Computed values

Q: What does r²SCAN give for a neutral O vacancy in CaAl2Si6O16 (P1) (O-rich)?
A: The defect formation energy is 5.3 eV.